We ran PET-MAD-S 1.6 (machine-learned potential) on ScAl3N4 (space group Amm2) (+2% biaxial strain in the (010) plane) and found that its mean κ<sub>lat</sub> (T = 300 K) is 76.57 W m⁻¹ K⁻¹ and its directionally averaged lattice thermal conductivity at 300 K without isotope scattering is 76.62 W m⁻¹ K⁻¹. We ran PET-MAD-S 1.6 (machine-learned potential) on Cd3Te2Se (space group Cmc21) and found that its mean κ<sub>lat</sub> (T = 300 K) is 3.169 W m⁻¹ K⁻¹ and its directionally averaged lattice thermal conductivity at 300 K without isotope scattering is 3.195 W m⁻¹ K⁻¹. When Mg<sub>3</sub>BN<sub>3</sub> (space group P6<sub>3</sub>/m) (at a pressure of 6 GPa) is calculated with PET-OMAD-S (machine-learned potential), the mean κ<sub>lat</sub> (T = 300 K) is 20.33 W m⁻¹ K⁻¹, the κ<sub>ph</sub>(300 K) perpendicular to the c axis is 18.14 W m⁻¹ K⁻¹, the phonon thermal conductivity along the c-axis at 300 K is 24.72 W m⁻¹ K⁻¹ and the directionally averaged lattice thermal conductivity at 300 K without isotope scattering is 21.11 W m⁻¹ K⁻¹. When wolframite InTaO<sub>4</sub> is calculated with PET-OMat-S+D3(BJ) (machine-learned potential), the mean κ<sub>lat</sub> (T = 300 K) is 11.61 W m⁻¹ K⁻¹ and the directionally averaged lattice thermal conductivity at 300 K without isotope scattering is 11.62 W m⁻¹ K⁻¹. We ran PET-OMat-S (machine-learned potential) on GeSi<sub>2</sub> (space group P-3m1) (at a pressure of 2 GPa) and found that its mean κ<sub>lat</sub> (T = 300 K) is 67.01 W m⁻¹ K⁻¹, its κ<sub>ph</sub>(300 K) perpendicular to the c axis is 73.41 W m⁻¹ K⁻¹, its phonon thermal conductivity along the c-axis at 300 K is 54.22 W m⁻¹ K⁻¹ and its directionally averaged lattice thermal conductivity at 300 K without isotope scattering is 77.30 W m⁻¹ K⁻¹. In experiments on BaB2SnO6 (R-3), the thermal conductivity is 5.4 W/(m K) (low-temperature cofired ceramic), the thermal conductivity is 5.4 W/(m K) (commercial low-temperature co-fired ceramic) and the thermal conductivity is 5.3 W/(m K) (dolomite type, ceramic). We ran DFT-PBEsol on BaB<sub>2</sub>SnO<sub>6</sub> (space group R-3) (remark: doubtful) and found that its mean κ<sub>lat</sub> (T = 300 K) is 3.631 W m⁻¹ K⁻¹, its κ<sub>ph</sub>(300 K) perpendicular to the c axis is 4.327 W m⁻¹ K⁻¹, its phonon thermal conductivity along the c-axis at 300 K is 2.239 W m⁻¹ K⁻¹ and its directionally averaged lattice thermal conductivity at 300 K without isotope scattering is 3.661 W m⁻¹ K⁻¹. We ran PET-MAD-S 1.6 (machine-learned potential) on ScGaO<sub>3</sub> (space group R-3) and found that its mean κ<sub>lat</sub> (T = 300 K) is 10.18 W m⁻¹ K⁻¹, its κ<sub>ph</sub>(300 K) perpendicular to the c axis is 9.734 W m⁻¹ K⁻¹, its phonon thermal conductivity along the c-axis at 300 K is 11.05 W m⁻¹ K⁻¹ and its directionally averaged lattice thermal conductivity at 300 K without isotope scattering is 10.21 W m⁻¹ K⁻¹. We ran PET-MAD-S 1.6+D3(BJ) (machine-learned potential) on ordered In<sub>0.25</sub>Al<sub>0.75</sub>N (space group R3m) and found that its mean κ<sub>lat</sub> (T = 300 K) is 86.41 W m⁻¹ K⁻¹, its κ<sub>ph</sub>(300 K) perpendicular to the c axis is 117.0 W m⁻¹ K⁻¹, its phonon thermal conductivity along the c-axis at 300 K is 25.19 W m⁻¹ K⁻¹ and its directionally averaged lattice thermal conductivity at 300 K without isotope scattering is 86.88 W m⁻¹ K⁻¹. We ran PET-OMAD-S (machine-learned potential) on Sr<sub>2</sub>CN<sub>2</sub>I<sub>2</sub> (space group C2/m) and found that its mean κ<sub>lat</sub> (T = 300 K) is 1.519 W m⁻¹ K⁻¹ and its directionally averaged lattice thermal conductivity at 300 K without isotope scattering is 1.520 W m⁻¹ K⁻¹. When BeTe (space group F-43m) is calculated with DFT-PBEsol, the mean κ<sub>lat</sub> (T = 300 K) is 84.16 W m⁻¹ K⁻¹ and the directionally averaged lattice thermal conductivity at 300 K without isotope scattering is 170.6 W m⁻¹ K⁻¹. We ran PET-OMat-S+D3(BJ) (machine-learned potential) on 1T-HfSe<sub>2</sub> (space group P-3m1) (uniaxially strained by -1% along [0001]) and found that its mean κ<sub>lat</sub> (T = 300 K) is 6.842 W m⁻¹ K⁻¹, its κ<sub>ph</sub>(300 K) perpendicular to the c axis is 9.090 W m⁻¹ K⁻¹, its phonon thermal conductivity along the c-axis at 300 K is 2.346 W m⁻¹ K⁻¹ and its directionally averaged lattice thermal conductivity at 300 K without isotope scattering is 6.920 W m⁻¹ K⁻¹. When CuInSe2 (I-42d) is measured, the thermal conductivity is 0.086 W/(cm K) (chalcopyrite) and the thermal conductivity is 3.7 W/(m K) (298 K). When chalcopyrite CuInSe2 (space group I-42d) is calculated with PET-OMat-S (machine-learned potential), the mean κ<sub>lat</sub> (T = 300 K) is 5.512 W m⁻¹ K⁻¹, the κ<sub>ph</sub>(300 K) perpendicular to the c axis is 5.563 W m⁻¹ K⁻¹, the phonon thermal conductivity along the c-axis at 300 K is 5.409 W m⁻¹ K⁻¹ and the directionally averaged lattice thermal conductivity at 300 K without isotope scattering is 5.538 W m⁻¹ K⁻¹.